First-principles data

HSE06 hybrid DFT run on SmNaS₂ in R3̄m, hole transport finished: highest power factor over relaxation time (300 K) = 20 ×10¹⁰ W/(m K² s), highest power factor over relaxation time (600 K) = 48 ×10¹⁰ W/(m K² s), highest power factor over relaxation time (900 K) = 73 ×10¹⁰ W/(m K² s)
r2SCAN meta-GGA run on Ga₃C in R3̄m finished: volume = 14.2 Å³/atom